compound; space group; theory; result
tetragonal NbFeRu2; P4/mmm; r2SCAN; "C11 371 GPa; C12 190 GPa; C13 144 GPa; C33 396 GPa; C44 96.6 GPa; C66 117 GPa"
orthorhombic Ta6WMo5; Immm; r2SCAN; "C44 61.7 GPa; C55 109 GPa; C66 61.8 GPa"
monoclinic Ga2I3; P2_1/c; r2SCAN+rVV10; C46 -0.8 GPa
monoclinic NiAuAs4; P2_1/c; r2SCAN; "C44 46.7 GPa; C55 46.5 GPa; C66 47.0 GPa; C15 -0.9 GPa; C25 0.1 GPa; C35 5.6 GPa"
triclinic C5H7BrO2Pd; P-1; r2SCAN+rVV10; "C44 7.1 GPa; C55 7.4 GPa; C66 11.5 GPa; C14 -1.1 GPa; C15 -1.4 GPa; C16 1.9 GPa"
triclinic C10H12FeN6O2PdS4; P-1; r2SCAN+rVV10; "C24 -3.7 GPa; C25 0.0 GPa; C26 -2.6 GPa; C34 -8.8 GPa; C35 -2.7 GPa; C36 0.2 GPa"
rhombohedral Ta3Sb(PO4)6; R3; r2SCAN; C15 2.9 GPa
monoclinic AgPdF4; P2_1/c; r2SCAN; "C44 24.1 GPa; C55 14.1 GPa; C66 33.3 GPa; C15 10.7 GPa; C25 6.3 GPa; C35 16.1 GPa"
Sr5CaS6; C2/m; r2SCAN+rVV10; C46 12.2 GPa
rhombohedral AgNb4S8; R3m; r2SCAN+rVV10; "C11 180 GPa; C12 53.7 GPa; C13 15.3 GPa; C33 66.7 GPa; C44 14.6 GPa; C14 3.4 GPa"
trigonal Ba6Ru3O12Cl2; P-3m1; r2SCAN; "C11 110 GPa; C12 37.2 GPa; C13 33.3 GPa; C33 110 GPa; C44 13.0 GPa; C14 1.5 GPa"
W5Mo; Cmmm; r2SCAN; "C44 175 GPa; C55 144 GPa; C66 144 GPa"